DFT results

[r2SCAN+U] Ba₅Y₈Mn₄O₂₁ [#87]: ab-plane hole mass = 45 m_0, m_h* along c = 24 m_0
[DFT (r2SCAN)] Sr3ScRhO6 [R-3c], Rh 3d core level, reference: rhodium, in space group 225: E_B referred to the valence-band maximum (VBM) = 308.62 eV, core-level shift = 1.42 eV, core-level shift in the initial-state approximation = -0.41 eV, final-state screening contribution to the chemical shift = 1.83 eV
[hybrid DFT (HSE06)] MgSr₂Al₇ [#115] (remark: doubtful): mean density of states in a window of roughly ±0.2 eV centred on E_F = 0.221 states/eV per atom
[DFT (r2SCAN)] Y₂CuAu₃Si₄ [#115]: electric field gradient (EFG) V_zz at yttrium nuclei = 3.54 ×10²¹ V/m², η of the EFG at Y = 0.21, electric field gradient (EFG) V_zz at copper nuclei = -1.84 ×10²¹ V/m², η of the EFG at Cu = 0.00, Cu quadrupolar coupling constant C_Q (absolute value) = 9.80 MHz, frequency of the uppermost Cu NQR line = 4.90 MHz
[r2SCAN with spin–orbit coupling] C₁₃H₁₅NO₄S [#4]: valence-band spin splitting = 0.00 meV, conduction-electron spin splitting = 0.00 meV
[r2SCAN with spin–orbit coupling] BiMgTeO₆ [#163], holes (remark: The undoped crystal's own electrons and holes change the coefficient by 10 μV/K or more up to 10²¹ per cm³ at 300 K, up to 10²¹ at 600 K and up to 10²¹ at 900 K, and the second set's often at heavier doping and lower temperature too. Those values hang on the overlap, and on giving electrons and holes the same relaxation time. r2SCAN can close a real gap. HSE06 gives these bands no gap): thermoelectric power (TEP) at room temperature with doping of 1e+18 per cubic centimetre = 4 μV K⁻¹, thermoelectric power (TEP) at room temperature with doping of 1e+19 per cubic centimetre = 4 μV K⁻¹, thermoelectric power (TEP) at room temperature with doping of 1e+20 per cubic centimetre = 7 μV K⁻¹, thermoelectric power (TEP) at room temperature with doping of 1e+21 per cubic centimetre = 25 μV K⁻¹
[hybrid DFT (HSE06)] brannerite-type CuV₂O₆ [#12]: calculated band gap = 3.27 eV
[r2SCAN+rVV10] ordered Hg₀.₂Cd₀.₈Te(112̄0) [#160], outermost layer HgCd₄Te₅, subsurface HgCd₄Te₅: change in distance of the outermost Te atoms from the slab midplane on relaxation = 0.24 Å, change in distance of the outermost Cd atoms from the slab midplane on relaxation = -0.60 Å, change in distance of the outermost Hg atoms from the slab midplane on relaxation = -0.61 Å
[DFT-PBEsol] MoP [#156], Pb-for-Mo substitution (Pb(Mo)), 1 in 18: mean density of states in a window of roughly ±0.4 eV centred on E_F = 0.431 states/eV per atom
[DFT (r2SCAN)] Zn2GeSiN4 [I-4]: low-frequency dielectric constant = 9.6
[DFT (r2SCAN)] Ba₂AmOsO₆ [#225]: J_s = 0.23 T, spin polarisation at the Fermi level = 100 %
[DFT (r2SCAN)] Pt₆Si₅ [#11], at 600 K (remark: metallic, and in good metals electrons carry most of the heat; by PBEsol, their part is 17 W/(m K) at 300 K; the lattice part leaves out scattering by electrons, so may be too high): lattice thermal conductivity κ_L of an individual 100 nm crystallite along the a axis = 0.98 W/m-K, κ_L along b in a single 100 nm grain = 1.0 W/m-K, grain-interior phonon thermal conductivity parallel to c at 100 nm grain size = 0.95 W/m-K
[r2SCAN+rVV10] Zr4GeTe5 [C2/m]: DOS at E_F = 0.40 per eV per atom
[r2SCAN+rVV10] K2NbBr4F2 [C2/m]: E_f = -2.12 eV per atom
[hybrid DFT (HSE06)] KLiTiTe₃ [#11]: calculated smallest direct band-gap energy E_g,dir = 0.55 eV, calculated E_g (with SOC) = 0.32 eV, calculated smallest direct gap including spin–orbit coupling (SOC) = 0.36 eV
[hybrid DFT (HSE06)] R-Nb₂O₅, +2.4% uniaxial strain along [001]: calculated band gap = 4.03 eV [measured: unstrained Nb2O5 (amorphous): band gap = 3.4 eV]
[DFT (r2SCAN)] CaInF₅ [#15]: bulk modulus = 101 GPa
[DFT (r2SCAN)] La3Re2O10 [C2/m]: average electron effective mass = 4.00 m_0
[DFT (r2SCAN)] ErRhGe [Pnma]: elastic constant C44 = 77.5 GPa, elastic constant C55 = 60.7 GPa, elastic constant C66 = 69.8 GPa
[r2SCAN, from the Fermi surface] Ti₂NbBi [#131]: directionally averaged Drude plasma energy = 2.92 eV
[evGW@r2SCAN] H₄GeNCl₃ [#146]: calculated band gap = 5.57 eV
[hybrid DFT (HSE06)] Sr₃Al₂TiO₈ [#164]: calculated smallest direct band-gap energy E_g,dir = 4.16 eV, calculated E_g (with SOC) = 4.02 eV
[N12] InGa₆P₄As₃ [#8], neutral As-site vacancy (V(As)) (site 3 of 3), 42-atom cell, from the pure elements (remark: doubtful: it includes the strain energy of another functional's geometry): ΔE_f = 3.48 eV
[r2SCAN+rVV10] TlDyI3Br [Pc] (remark: 4f moments left out): magnetization M = 0.00 Bohr magnetons per atom
[r2SCAN+rVV10] ordered Na₁.₅Li₀.₅PuTe₃ [#12]: average atomic basin volume of sodium from Bader analysis = 10.1 Å3, average atomic basin volume of lithium from Bader analysis = 4.4 Å3, average atomic basin volume of plutonium from Bader analysis = 21.9 Å3, average atomic basin volume of tellurium from Bader analysis = 48.7 Å3
[DFT (r2SCAN)] Ca3Ni4In2 [C2/m]: electric field gradient (EFG) V_zz at indium nuclei = 18.9 ×10²¹ V/m², η of the EFG at In = 0.14, In quadrupolar coupling constant C_Q (absolute value) = 352 MHz, frequency of the uppermost In NQR line = 58.6 MHz
[DFT (r2SCAN)] amorphous LaAlO₃, Zn-for-Al substitution (Zn(Al)), mean over sites (remark: the same calculation in HSE06 failed its lab check; a learned potential made the glass): trap level E_t − E_v (0/−) = 0.35 eV
[DFT (r2SCAN)] Sc₂MoGa₅ [#107]: ε′(633 nm) = 7.8, imaginary part of the dielectric constant at a wavelength of 633 nm = 23
[HSE06 with spin–orbit coupling] SrLaAgTe2S [Cmcm], holes: largest ratio of power factor to scattering time at room temperature with a thermopower of at least 100 μV/K in magnitude = 4.9 ×10¹⁰ W/(m K² s)
[DFT (r2SCAN)] Ge₃Si₂C [#156], -1% biaxial strain in the (10-10) plane: c = 18.30 Å, density ρ = 4.413 g/cm³, mean nearest-neighbour distance = 2.177 Å, minimum first-shell coordination distance d_min of Ge = 2.010 Å, maximum first-shell bond length around germanium = 2.434 Å, out-of-plane strain normal to (101̄0) = 0.578 %
[r2SCAN+rVV10] rhombohedral Ba₃Nb₂O₈(0001) deposited on 4H SiC(0001)A: shortest interfacial contact distance = 1.86 Å
[DFT (r2SCAN)] LiCa₂Pd₃(112̄3) [#166]: surface formation energy = 0.98 J/m²